| Compound | Case | Theory | Remark | n at 589 nm (for ħω < direct Eg) | Birefringence Δn at 589 nm for a photon energy below the direct gap |
|---|---|---|---|---|---|
| α-SmB₃O₆ | gap: HSE06, wavelength: 589, thickness: 500 | r2SCAN with independent particles and HSE06's gap, at 589 nm | 4f levels left out | 1.746 | 0.069 |